First-principles data

Compound & Symmetry & Theory & Result \\
\hline
O3-NaCoO₂ & - & DFT-PBEsol & unit cell volume (hexagonal axes) 111.0 Å³; number of atoms in the cell 12 \\
K8Na4P2BiSb & Imm2 & MACE-MPA-0 (machine-learned potential) & unit cell volume 1116 Å³; number of atoms in the cell 32 \\
monoclinic Ta₂Au & #12 & DFT-PBEsol & unit cell volume 209.0 Å³; number of atoms in the cell 12 \\
rhombohedral MnThBr₆ & #146 & DFT (r2SCAN) & unit cell volume (hexagonal axes) 849.4 Å³; number of atoms in the cell 24; volume per atom 35.39 Å³ \\
monoclinic Ta₃Nb₃S₈ & #6 & DFT (r2SCAN) & unit cell volume 270.5 Å³; number of formula units Z 1 \\
monoclinic In₂Ga₂P₃As & #6 & DFT (r2SCAN) & unit cell volume (8 atoms) 188.8 Å³ \\
trigonal Ga₃AlSe₃S & #156 & r2SCAN+rVV10 & unit cell volume 381.3 Å³; number of formula units Z 2 \\
cubic Ca₂AuAs & #225 & WC & unit cell volume 366.9 Å³; number of formula units Z 4; volume per atom 22.93 Å³ \\